Calculated properties

Calculations on ZnCr2O4 (Fd-3m) with DFT (LDA) yield a unit cell volume of 543.8 Å³ and a number of formula units Z of 8.
With MACE-MPA-0 (machine-learned potential), we obtain for BaPbMnO$_4$ (I4mm) a unit-cell volume of 211.2 Å³, a number of atoms in the cell of 14 and a volume per atom of 15.09 Å³.
Calculations on Y$_5$Se$_6$ (C2/m) with r²SCAN+rVV10 yield a unit cell volume (Z = 2) of 557.9 Å³.
Calculations on NaTaWB$_6$ (P$\bar{6}$m2) with DFT-r2SCAN yield a unit cell volume of 81.09 Å³ and a number of formula units Z of 1.
Calculations on Sc$_5$C (R$\bar{3}$m) with DFT-HSE06 yield a unit-cell volume (hexagonal axes, Z = 3) of 389.1 Å³.
With SevenNet-l3i5 (machine-learned potential), we obtain for Mg1 Sm3 Y2 (P4/mmm, tetragonal) a volume of the conventional unit cell (6 atoms) of 189.1 Å³ and a volume per atom of 31.51 Å³.
With PET-OMAD-S (machine-learned potential), we obtain for In$_4$Ga$_3$Sb$_7$ (R3m) a volume of the unit cell (hexagonal axes) of 1344 Å³ and a number of formula units Z of 3.
Calculations on K$_3$GdI$_6$ (P2$_1$/c) with r²SCAN+rVV10 yield a unit cell volume of 854.4 Å³, a number of atoms in the cell of 20 and a volume per atom of 42.72 Å³.
With DFT-PBE, we obtain for cuprite Cu$_2$O a unit-cell volume (6 atoms) of 79.98 Å³.
Calculations on vacancy-ordered double perovskite Cs$_2$TeBr$_6$ with MS-PBEl yield a cell volume of 1561 Å³, a number of atoms in the cell of 36 and a volume per atom of 43.36 Å³.
Calculations on RuIrAgCu (P3m1) with DFT (LDA) yield a volume of the unit cell of 54.53 Å³ and a number of atoms in the cell of 4.
Calculations on Cd3S2Se (Imm2) with Stillinger-Weber (force field) yield a volume of the conventional unit cell (Z = 2) of 309.0 Å³.
With DFT-r2SCAN, we obtain for MnGeSi$_2$N$_5$ (P$\bar{1}$) a conventional cell volume (36 atoms) of 401.4 Å³.
Calculations on La4H8BrCl3 (Pm) with BEEF-vdW yield a unit cell volume of 297.8 Å³ and a number of formula units Z of 1.
Calculations on NiRh$_2$ (Pnma) with DFT-r2SCAN yield a unit cell volume of 154.9 Å³ and a number of formula units Z of 4.
Calculations on SrAu$_2$ThO$_4$ (P2/m) with DFT-HSE06 yield a unit cell volume of 153.0 Å³, a number of formula units Z of 1 and a volume per atom of 19.13 Å³.
With DFT-PBEsol, we obtain for D03 Fe$_3$Co a unit-cell volume (Z = 4) of 175.5 Å³.
Calculations on rock salt LaP with DFT-PBE yield a unit-cell volume of 221.8 Å³ and a number of formula units Z of 4.
With DFT-PBEsol, we obtain for PdCoSi$_4$ (P4/mmm) a unit cell volume (6 atoms) of 83.78 Å³ and a volume per atom of 13.96 Å³.
Calculations on Sc$_6$Sb$_5$Te (C2/m) with DFT-r2SCAN yield a volume of the conventional unit cell of 610.3 Å³, a number of atoms in the cell of 24 and a volume per atom of 25.43 Å³.
Calculations on CCTO (CaCu$_3$Ti$_4$O$_{12}$) with r²SCAN+U yield a unit-cell volume of 404.4 Å³ and a number of atoms in the cell of 40.
Calculations on MgLa2GeO6 (R-3) with DFT-HSE06 yield a unit-cell volume (hexagonal axes, Z = 3) of 349.9 Å³ and a volume per atom of 11.66 Å³.
With DFT-r2SCAN, we obtain for SrRh6Si3As (P-6m2) a volume of the unit cell of 165.2 Å³ and a number of atoms in the cell of 11.
With DFT-r2SCAN, we obtain for La3Rh4Ge16 (I4/mmm) a unit cell volume of 916.8 Å³, a number of atoms in the cell of 46 and a volume per atom of 19.93 Å³.